SrMgAgIn2 (Imm2, no. 44) | r2SCAN | shear modulus 18.1 GPa | elastic modulus 48.0 GPa | ν 0.33 | ρ 5.66 g/cm³ | hydrostatic bulk modulus 46.0 GPa | universal anisotropy index A^U 0.89
C20H28N8Na2NiO6 (P-1, no. 2), (012) surface plane, top layer N (out of NH), then H (out of 3 H), C (out of C2O), H (out of CNH), CN (out of C2NH2), H (out of CH), C (out of CH), CH2 (out of C2NH2), OH, CN (out of CNH), CO (out of C2O), 2 H (out of 3 H), Na, H (out of NH) and C, from the bulk band edges | r2SCAN+rVV10 | E_vac − E_VBM 5.17 eV